DFT results

VFe14Al (Cmmm)
functional: r2SCAN meta-GGA
magnetic moment: 33.67 μB/formula unit

magnesium metagermanate ilmenite
functional: r2SCANh
total magnetic moment per formula unit: 0.00 μB

pentavanadium octasulfide (V5S8) (P312)
functional: r2SCAN+rVV10
net moment per formula unit: 0.00 μB

Al14N18Si3 (P3m1)
functional: r2SCAN meta-GGA
magnetic moment per formula unit: 0.00 μB

V3Ni12Al intermetallic (P-6m2)
functional: r2SCAN meta-GGA
net moment: 1.46 μB/formula unit

Cs2Rb4Mn2O5 (C2/m)
functional: r2SCAN meta-GGA
total spin moment per formula unit: 0.00 μB

GAG garnet
functional: r2SCAN meta-GGA
remark: other calculations of this phase find no net moment
total spin moment: 21.0 μB/formula unit

BaPt3Ag2 intermetallic (P6/mmm)
functional: r2SCAN meta-GGA
magnetic moment: 0.00 μB/formula unit

Fe5Co3 (Cmmm)
functional: DFT (PBE)
net moment per formula unit: 18.01 μB

thallium cerium neptunium sulfide Tl3CeNp3S8 (R-3m)
functional: r2SCAN+rVV10
net magnetic moment: 12.0 μB/formula unit

BaLa2CoO5 (P4/mbm)
functional: r2SCAN meta-GGA
total magnetic moment: 0.00 μB/formula unit

Y4Th3Te12 (C2/m)
functional: r2SCAN+rVV10
total magnetic moment: 0.00 μB per formula unit

MnPd3Ni12 intermetallic (P4/mmm)
functional: r2SCAN meta-GGA
remark: another spin order may be lower
total spin moment: 13.64 μB per formula unit

HfO5Te (C2/c)
functional: r2SCAN meta-GGA
magnetic moment: 0.00 μB per formula unit

cubic vanadium mononitride
functional: revPBE
remark: in its own antiferromagnetic order
total spin moment per formula unit: 0.00 μB

LiMgRhSn intermetallic (F-43m)
functional: r2SCAN meta-GGA
total spin moment per formula unit: 0.00 μB